DFT results

Q: What does r²SCAN give for Ta4NbRu (Cmmm)?
A: The energy above the hull (EAH) is 0.0 meV atom⁻¹, the cohesive energy is 7.66 eV/atom, the total DOS at the Fermi energy is 0.66 per eV per atom, the bare electronic specific heat coefficient γ is 9.30 mJ/(mol K²), the D$_{calc}$ is 14.89 g cm⁻³ and the formation energy E$_f$ calculated with spin–orbit coupling (SOC) is -0.246 eV/atom.

Task: estimate the r²SCAN result for IrZr (Cmcm, orthorhombic).
Answer: energy above the hull (EAH) 32 meV atom⁻¹, cohesive energy 7.35 eV/atom, total DOS at the Fermi energy 0.64 per eV per atom, bare electronic specific heat coefficient γ 3.02 mJ/(mol K²), D$_{calc}$ 12.93 g cm⁻³ and formation energy E$_f$ calculated with spin–orbit coupling (SOC) -0.932 eV/atom

Task: estimate the r²SCAN result for Mn6Sn2CN (P4/mmm).
Answer: energy above the hull (EAH) 0.0 meV atom⁻¹, cohesive energy 4.06 eV/atom, total DOS at the Fermi energy 0.33 per eV per atom, bare electronic specific heat coefficient γ 7.8 mJ/(mol K²), D$_{calc}$ 7.10 g cm⁻³ and formation energy E$_f$ calculated with spin–orbit coupling (SOC) -0.229 eV/atom

Q: What does r²SCAN give for V$_2$IrSrO$_8$ (P$\bar{3}$m1, trigonal)?
A: The energy above the hull (EAH) is 81 meV atom⁻¹, the cohesive energy is 5.69 eV/atom, the total DOS at the Fermi energy is 0.32 per eV per atom, the bare electronic specific heat coefficient γ is 9.0 mJ/(mol K²), the D$_{calc}$ is 4.79 g cm⁻³ and the formation energy E$_f$ calculated with spin–orbit coupling (SOC) is -2.288 eV/atom.

Q: What does r²SCAN give for AlPd$_5$Mg$_2$ (Pbam, orthorhombic)?
A: The energy above the hull (EAH) is 0.0 meV atom⁻¹, the cohesive energy is 4.20 eV/atom, the total DOS at the Fermi energy is 0.20 per eV per atom, the bare electronic specific heat coefficient γ is 3.84 mJ/(mol K²) and the D$_{calc}$ is 8.47 g cm⁻³.

Q: What does r²SCAN give for Sn$_4$Ga$_3$CuBa$_2$ (P$\bar{4}$m2, tetragonal)?
A: The energy above the hull (EAH) is 61 meV atom⁻¹, the cohesive energy is 3.36 eV/atom, the total DOS at the Fermi energy is 0.33 per eV per atom, the bare electronic specific heat coefficient γ is 7.8 mJ/(mol K²), the D$_{calc}$ is 6.46 g cm⁻³ and the formation energy E$_f$ calculated with spin–orbit coupling (SOC) is -0.403 eV/atom.

Q: What does r²SCAN give for C14 Laves phase Co$_2$Ta?
A: The energy above the hull (EAH) is 38 meV atom⁻¹, the cohesive energy is 5.90 eV/atom, the total DOS at the Fermi energy is 1.11 per eV per atom, the bare electronic specific heat coefficient γ is 7.83 mJ/(mol K²), the D$_{calc}$ is 12.89 g cm⁻³ and the formation energy E$_f$ calculated with spin–orbit coupling (SOC) is -0.104 eV/atom.
As measured, Co2Ta (α, MgZn2 type, P63/mmc) has a density of 12.73 g/cm³ (X-ray density, X-ray diffraction).

Task: estimate the r²SCAN result for ScMn$_2$Tl$_3$Se$_6$ (C2/m, monoclinic).
Answer: energy above the hull (EAH) 31 meV atom⁻¹, cohesive energy 3.57 eV/atom, total DOS at the Fermi energy 0.38 per eV per atom, bare electronic specific heat coefficient γ 10.8 mJ/(mol K²), D$_{calc}$ 6.97 g cm⁻³ and formation energy E$_f$ calculated with spin–orbit coupling (SOC) -0.877 eV/atom

Q: What does r²SCAN give for GaIn$_3$Sc$_6$ (P2$_1$/m, monoclinic)?
A: The energy above the hull (EAH) is 70 meV atom⁻¹, the cohesive energy is 3.89 eV/atom, the total DOS at the Fermi energy is 0.69 per eV per atom, the bare electronic specific heat coefficient γ is 16.2 mJ/(mol K²) and the D$_{calc}$ is 5.14 g cm⁻³.

Q: What does r²SCAN give for In$_4$RhBa (Pmma, orthorhombic)?
A: The energy above the hull (EAH) is 17 meV atom⁻¹, the cohesive energy is 3.39 eV/atom, the total DOS at the Fermi energy is 0.29 per eV per atom, the bare electronic specific heat coefficient γ is 4.14 mJ/(mol K²) and the D$_{calc}$ is 7.56 g cm⁻³.

Q: What does r²SCAN give for Sr2CaPd4In3 (P-4m2)?
A: The energy above the hull (EAH) is 55 meV atom⁻¹, the cohesive energy is 3.60 eV/atom, the total DOS at the Fermi energy is 0.57 per eV per atom, the bare electronic specific heat coefficient γ is 13.4 mJ/(mol K²) and the D$_{calc}$ is 6.69 g cm⁻³.

Q: What does r²SCAN give for SnIn$_5$Pd$_6$ (Cmmm, orthorhombic)?
A: The energy above the hull (EAH) is 35 meV atom⁻¹, the cohesive energy is 3.85 eV/atom, the total DOS at the Fermi energy is 0.32 per eV per atom, the bare electronic specific heat coefficient γ is 9.1 mJ/(mol K²), the D$_{calc}$ is 10.46 g cm⁻³ and the formation energy E$_f$ calculated with spin–orbit coupling (SOC) is -0.522 eV/atom.

Task: estimate the r²SCAN result for GaIrRuMn (F$\bar{4}$3m, cubic).
Answer: energy above the hull (EAH) 0.0 meV atom⁻¹, cohesive energy 5.32 eV/atom, total DOS at the Fermi energy 0.51 per eV per atom, bare electronic specific heat coefficient γ 4.80 mJ/(mol K²), D$_{calc}$ 12.82 g cm⁻³ and formation energy E$_f$ calculated with spin–orbit coupling (SOC) -0.444 eV/atom

Task: estimate the r²SCAN result for Rh$_3$NiAs$_2$ (Ibam, orthorhombic).
Answer: energy above the hull (EAH) 85 meV atom⁻¹, cohesive energy 4.84 eV/atom, total DOS at the Fermi energy 0.44 per eV per atom, bare electronic specific heat coefficient γ 6.18 mJ/(mol K²) and D$_{calc}$ 10.24 g cm⁻³

Task: estimate the r²SCAN result for GaMg$_3$Ba$_4$ (P4/mmm, tetragonal).
Answer: energy above the hull (EAH) 57 meV atom⁻¹, cohesive energy 2.14 eV/atom, total DOS at the Fermi energy 0.78 per eV per atom, bare electronic specific heat coefficient γ 14.64 mJ/(mol K²) and D$_{calc}$ 3.63 g cm⁻³

Task: estimate the r²SCAN result for GaPd$_6$Fe (P4/mmm, tetragonal).
Answer: energy above the hull (EAH) 35 meV atom⁻¹, cohesive energy 4.32 eV/atom, total DOS at the Fermi energy 0.67 per eV per atom, bare electronic specific heat coefficient γ 12.64 mJ/(mol K²) and D$_{calc}$ 10.92 g cm⁻³